Simulation summary

Crystal	Symmetry	System	measured	Theory	Remark	Result
GeO2, doped with 10^15.3 cm⁻³ Al, grown at 1300 °C with anion share 1 and 10^0 bar of hydrogen, annealed at 775 °C	-	-	-	r²SCAN	hydrogen from H2 or its compound with the anion, whichever gives it the lower chemical potential	Fermi level at 300 K 0.257 eV; log₁₀(solubility/cm⁻³) 20.85; solute supersaturation Δμ -2.75 eV
CaCdO$_2$	P4/mmm, tetragonal	-	-	DFT-PBEsol	-	G$_{VRH}$ 66.31 GPa; Young's modulus (Voigt–Reuss–Hill average) 169.7 GPa; highest Gamma-point phonon wavenumber of the calculated cell 396.2 cm-1; alloy formation enthalpy from the Fm$\bar{3}$m parent compounds CdO and CaO -18.50 meV per atom; isotropic Poisson ratio (VRH) 0.279; polycrystalline longitudinal sound velocity 6.126 km/s
AgCuSn	R3m, rhombohedral	-	-	DFT-PBEsol	-	bulk modulus B 90 GPa
fluorite-type NbH2	Fm-3m	-	-	DFT-r2SCAN	-	electrical resistivity at 300 K 13.2 micro-ohm cm
MgCd$_3$Zn$_4$O$_8$	Cm, monoclinic	Cu$_{\mathrm{Zn}}$ center (site 1 of 3), Cu doping level: 12.5%	-	DFT-PBEsol	-	total magnetization of the cell 1.046 μB; maximum spin magnetic moment on a single atom 0.567 μB
Nb3BeB5	P-62m	-	-	DFT-PBE	-	density 6.62 g cm⁻³; E$_{hull}$ (compound itself excluded from the hull) -28 meV per atom; cohesive energy 6.95 eV/atom; total density of states (TDOS) at E$_F$ 0.24 per eV per atom
Cs$_2$CuPSe$_4$	C2, monoclinic	-	-	r²SCAN+rVV10	-	average volume per atom 31.5 Å³/atom
rutile tin dioxide	P4$_2$/mnm, tetragonal	ε$_{biax}$ = -1.5% in the (001) plane	-	PET-OMAD-S (machine-learned potential)	-	strain energy 4.936 meV per atom; half-trace of the in-plane stress tensor (compression negative) -4.434 GPa
Cu$_7$Al	Fm$\bar{3}$m, cubic	-	-	r²SCAN, for the best-conducting or the mean polarisation	-	lowest plasmon energy for the most conductive or the average polarisation 11.21 eV
ZrTi$_2$S$_6$	P$\bar{3}$1m, trigonal	-	-	DFT-r2SCAN	-	ion-clamped dielectric constant 12.23
Si-segregated Σ5(310) grain boundary in W (two solute atoms)	-	-	-	PBE	-	grain boundary energy 0.610 J m-2; embrittlement potency 0.882 eV per solute; GB excess volume 0.848 Å
Ba$_2$Sb	I4/mmm, tetragonal	-	density = 5.23 g/cm³ (La2Sb type, X-ray diffraction)	DFT-r2SCAN	-	density 5.02 g cm⁻³; E$_{hull}$ (compound itself excluded from the hull) 28 meV per atom; cohesive energy 3.29 eV/atom; total density of states (TDOS) at E$_F$ 0.38 per eV per atom
BaPt$_2$Sb$_2$	C2/m, monoclinic	-	-	DFT-r2SCAN	-	flat-surface solar absorptance 45 %; plasmonic figure of merit −ε′/ε″ at 633 nm 0.20; reflectivity at 633 nm 49 %; visible light transmittance of a film 10 nm thick 40 %; reflectance difference between polarizations at 633 nm 5 points
MgInAlTe$_4$	I$\bar{4}$, tetragonal	-	-	DFT-r2SCAN	-	density 4.68 g cm⁻³; E$_{hull}$ (compound itself excluded from the hull) -1 meV per atom; cohesive energy 3.08 eV/atom
B2CTe	P3m1	sheet, 1 layer	-	rev-vdW-DF2	doubtful	cleavage energy 0.54 J m-2
Nb$_2$FeCoB$_2$	Pmc2$_1$, orthorhombic	-	-	DFT-r2SCAN	-	shear modulus 163 GPa; Young modulus 404 GPa